Computed values

magnesium lanthanum tantalum oxide Mg2LaTaO6 (R-3) by PBEsol -> unit cell volume (hexagonal axes) 384.6 Å³, number of formula units Z 3, volume per atom 12.82 Å³
Ca2Bi2O7 (Imma) by r²SCAN -> unit cell volume 621.7 Å³, number of formula units Z 4, volume per atom 14.13 Å³
CsLa12Zn6Ge5AsO13 (Pm) by r²SCAN -> unit cell volume (76 atoms) 1504 Å³, volume per atom 19.79 Å³
NbCo (Pm-3m) by PET-OMat-S (machine-learned potential) -> unit cell volume (2 atoms) 29.58 Å³
Sc-Mg-Ga compound Sc4MgGa3 (R-3m) by r²SCAN -> unit cell volume (hexagonal axes) 466.6 Å³, number of formula units Z 3, volume per atom 19.44 Å³
Zn3AsCl2I (Pm) by MACE-MPA-0+D3(BJ) (machine-learned potential) -> unit cell volume (7 atoms) 188.1 Å³
scandium indium fluoride ScInF6 (Fm-3m) by PBEsol -> unit cell volume 543.4 Å³, number of atoms in the cell 32
InAl2As3 (Cc) by PBEsol -> unit cell volume 587.3 Å³, number of atoms in the cell 24, volume per atom 24.47 Å³
hafnium tin sulfide HfSnS4 (C2/m) by rev-vdW-DF2 -> unit cell volume (Z = 2) 272.9 Å³, volume per atom 22.74 Å³
Hf2ZrSnSe8 (P3m1) by rVV10 -> unit cell volume 314.9 Å³, number of atoms in the cell 12
calcium magnesium cadmium sulfide CaMgCd2S4 (Pc) by r²SCAN+rVV10 -> unit cell volume 410.2 Å³, number of atoms in the cell 16
Ca4NBiTe (Cmcm) by r²SCAN -> unit cell volume (28 atoms) 743.2 Å³, volume per atom 26.54 Å³
BaMg2Sb2 (P-3m1) by PET-MAD-S 1.6 (machine-learned potential) -> unit cell volume 162.5 Å³, number of formula units Z 1
Ag2In2Te3Se (C2) by r²SCAN+rVV10 -> unit cell volume (16 atoms) 510.2 Å³, volume per atom 31.89 Å³
potassium iridium selenide KIrSe2 (R3m) by HISS+SOC -> unit cell volume (hexagonal axes, Z = 3) 274.8 Å³
TaMoCo3Si (P63mc) by r²SCAN -> unit cell volume 146.2 Å³, number of formula units Z 2, volume per atom 12.18 Å³
YScMnNiIr (Pbcm) by r²SCAN -> unit cell volume (Z = 4) 367.8 Å³
Cr-Ni compound Cr8Ni (I4/mmm) by PBEsol -> unit cell volume 200.3 Å³, number of formula units Z 2
chromium tin telluride Cr2SnTe5 (P2_1/m) by r²SCAN+rVV10 -> unit cell volume (Z = 4) 866.9 Å³, volume per atom 27.09 Å³
magnesium cobalt germanide Mg2Co2Ge (P4/mbm) by HSE06 (remark: doubtful) -> unit cell volume (Z = 2) 159.3 Å³
barium calcium beryllium nitride BaCaBeN2 (Cmcm) by LAK -> unit cell volume (Z = 4) 361.3 Å³
Mg3Sb2P4 (P-43m) by PBE -> unit cell volume 238.7 Å³, number of formula units Z 1
K12Ga5Ge7H41 (Pm) by r²SCAN -> unit cell volume (Z = 1) 1028 Å³
molybdenum beryllium silicide MoBeSi (P4/nmm) by r²SCAN -> unit cell volume 77.76 Å³, number of formula units Z 2